DFT results

compound, space group, theory, atomic volume [Å^3/atom]
Cu2ZnSI2, "Cmc2_1, #36", r²SCAN+rVV10, 24
Rh2ZnAuBi8, "I4/mmm, #139", PET-OMat-S (machine-learned potential), 27
Ga3Al2N5, R3m, PBEsol, 11
La3RhS2, I4/mmm, r²SCAN+SOC, 26
Cs4Li3AgTi2Te8, "C2, #5", PBEsol, 35
MgZnSn2O6, "R3, #146", BEEF-vdW, 12
Sr2ZnO3, "Immm, #71", MACE-MPA-0 (machine-learned potential), 15
Cu2MnInSe4, "I-42m, #121", r2SCAN, 23